First-principles data

MgInN (P$\bar{3}$m1, trigonal) by r²SCAN+rVV10 → unit cell volume (Z = 2) 99.66 Å³
Y$_{2}$Ir$_{2}$Li (Immm, orthorhombic) by PET-OMat-S (machine-learned potential) → cell volume V 199.3 Å³, number of atoms in the cell 10
MgSnO2 (P4mm) by PBE+D3(BJ) → conventional cell volume 68.39 Å³, number of formula units Z 1
Hg2SnGeAs2P2 (C2) by BEEF-vdW → conventional cell volume (16 atoms) 431.4 Å³
Na$_{2}$LaYTeS$_{3}$ (Pm, monoclinic) by PET-OMat-S (machine-learned potential) → volume of the unit cell 214.4 Å³, number of atoms in the cell 8, volume per atom 26.80 Å³
SnGePb$_{4}$ (P$\bar{3}$m1, trigonal) by r2SCAN → unit-cell volume 447.7 Å³, number of formula units Z 2
Mg$_{3}$ZnO$_{4}$ (Pm$\bar{3}$m, cubic) by PET-MAD-S 1.6 (machine-learned potential) → volume of the conventional unit cell 75.11 Å³, number of formula units Z 1
Cu$_{5}$Rh$_{7}$ (P3m1, trigonal) by r2SCAN → unit cell volume 158.3 Å³, number of formula units Z 1, volume per atom 13.19 Å³
YZr$_{3}$C$_{2}$S$_{2}$ (P3m1, trigonal) by r2SCAN → unit cell volume (8 atoms) 130.4 Å³, volume per atom 16.30 Å³
TaNb2Cr4Mo (Pmmm) by r2SCAN → unit cell volume 115.3 Å³, number of atoms in the cell 8
GdErCl$_{6}$ (C2, monoclinic) by r²SCAN+rVV10 → conventional cell volume (Z = 2) 478.7 Å³
CdHgZnSe$_{3}$ (Imm2, orthorhombic) by Stillinger-Weber (force field) → cell volume V 313.0 Å³, number of formula units Z 2
Ba$_{15}$PbHf$_{16}$O$_{48}$ (Cm, monoclinic) by PBEsol → unit-cell volume 2296 Å³, number of formula units Z 2, volume per atom 14.35 Å³
Na$_{2}$NiAs$_{2}$ (Cmcm, orthorhombic) by r2SCAN → cell volume 417.0 Å³, number of formula units Z 4, volume per atom 20.85 Å³
TiNbIn (C2/m, monoclinic) by r2SCAN → conventional cell volume (12 atoms) 226.6 Å³
α-Sn (Fd-3m) by PBEsol → unit cell volume (8 atoms) 278.2 Å³
Ti$_{6}$PbSb (Pm$\bar{3}$, cubic) by r2SCAN → cell volume 146.6 Å³, number of formula units Z 1, volume per atom 18.33 Å³
Cu2ZnSiS4 (Pmn21) by PET-OMat-S (machine-learned potential) → cell volume V 293.6 Å³, number of formula units Z 2, volume per atom 18.35 Å³
Mo$_{8}$Se$_{3}$Te (P3m1, trigonal) by r²SCAN+D3(BJ) → unit cell volume (12 atoms) 206.2 Å³
ZrCdGa2 (P4/mmm) by HSE06 → cell volume V (Z = 1) 73.24 Å³
Pt$_{6}$MgAl (Fm$\bar{3}$m, cubic) by LAK → cell volume V (32 atoms) 492.6 Å³, volume per atom 15.39 Å³
Cs$_{3}$W$_{2}$N$_{5}$ (I4$_{1}$, tetragonal) by r2SCAN → volume of the conventional unit cell 1859 Å³, number of atoms in the cell 80
HfTiO4 (Pmn21) by SevenNet-l3i5 (machine-learned potential) → cell volume V (12 atoms) 140.4 Å³, volume per atom 11.70 Å³
Al$_{6}$N$_{5}$P (P3m1, trigonal) by PBEsol → volume of the conventional unit cell 140.9 Å³, number of atoms in the cell 12